Compound; Space group; Functional; Remark; Result
LaMg5; F-43m; HSE06 hybrid DFT; -; "unit cell volume 630.2 Å³; number of formula units Z 4"
ScCu2Ga3; P6/mmm; HSE06 hybrid DFT; -; cell volume V (Z = 1) 94.03 Å³
ScPt2Ag; I4/mmm; HSE06 hybrid DFT; -; "unit-cell volume 132.0 Å³; number of formula units Z 2"
BOF; Pmn21; r2SCAN meta-GGA; -; "unit cell volume 54.36 Å³; number of atoms in the cell 6; volume per atom 9.060 Å³"
TlCuHgSe2; P2/c; r²SCAN+rVV10; -; volume of the conventional unit cell (10 atoms) 262.7 Å³
Mn6FePd; Pm-3; DFT (PBE); not the ground state; "unit cell volume 92.13 Å³; number of formula units Z 1"
Sc3PbO; Pm-3m; SevenNet-l3i5 (machine-learned potential); -; volume of the conventional unit cell (Z = 1) 91.08 Å³
BaGe; Cmcm; DFT (PBEsol); -; volume of the conventional unit cell (Z = 4) 253.6 Å³
Hf4Ni15Al; P4/mmm; r2SCAN meta-GGA; -; unit cell volume (Z = 1) 245.0 Å³
Cu4TaO4; P2/c; r2SCAN meta-GGA; -; "unit cell volume 231.3 Å³; number of formula units Z 2"
C14 Nb2Co3Si; -; r2SCAN meta-GGA; -; conventional cell volume (12 atoms) 150.8 Å³
Cs2CuSbCl6; Fm-3m; HSE06 hybrid DFT; -; "unit cell volume (Z = 4) 1156 Å³; volume per atom 28.89 Å³"
Co2B3; P63/mmc; r2SCAN meta-GGA; -; unit-cell volume (Z = 2) 79.38 Å³
CdSb; Pbca; r²SCAN+rVV10; -; "unit cell volume 461.3 Å³; number of formula units Z 8"
Mg4ZnGe4Te9; R3m; r²SCANh; -; "cell volume (hexagonal axes, Z = 3) 1658 Å³; volume per atom 30.71 Å³"
Sr2Zn4GeSi3; P-4m2; OFR2; -; "cell volume 190.1 Å³; number of atoms in the cell 10; volume per atom 19.01 Å³"
Ag8Al; I4/mmm; r²SCAN+rVV10; -; "volume of the unit cell 300.8 Å³; number of formula units Z 2"
TaAu; P4/mmm; SevenNet-l3i5 (machine-learned potential); -; volume of the conventional unit cell (2 atoms) 35.58 Å³
CsTe2O6; R-3m; r2SCAN meta-GGA; -; "unit cell volume (hexagonal axes, Z = 6) 852.1 Å³; volume per atom 15.78 Å³"
YNiGa; Pnma; r2SCAN meta-GGA; -; conventional cell volume (12 atoms) 213.8 Å³
Ba2MnTe3; Cmcm; r²SCAN+rVV10; -; "conventional cell volume 918.0 Å³; number of atoms in the cell 24"
stannite Cu2CdGeSe4; -; DFT-LDA; -; "volume of the conventional unit cell 354.6 Å³; number of atoms in the cell 16"
AgNbSe3; Cmcm; r2SCAN meta-GGA; -; "unit cell volume 428.8 Å³; number of atoms in the cell 20"
Al3Sb2As; Cmcm; OFR2; -; volume of the conventional unit cell (Z = 4) 513.3 Å³
CoNi3Ge8; P4/mmm; DFT-LDA; -; unit cell volume (12 atoms) 175.6 Å³
Ti5Pd3; P4/mmm; r2SCAN meta-GGA; -; volume of the unit cell (8 atoms) 126.7 Å³
InB7N8; Cmm2; rev-vdW-DF2; -; "unit-cell volume 312.7 Å³; number of formula units Z 2"
AuPd2; Fm-3m; HSE12; -; unit cell volume (12 atoms) 232.3 Å³
Sc2Cu4Ni2Ge; C2/m; SevenNet-0 (machine-learned potential); -; "cell volume V 254.4 Å³; number of atoms in the cell 18"
HfNb2N3; I4/mmm; PET-OMat-S (machine-learned potential); -; "unit cell volume 136.3 Å³; number of atoms in the cell 12"
Nb3Sn; Pm-3m; DFT (PBE); -; "unit-cell volume 75.87 Å³; number of atoms in the cell 4"
Ba2AgS2I2; I4/mmm; r²SCAN+rVV10; -; "cell volume 441.1 Å³; number of formula units Z 2"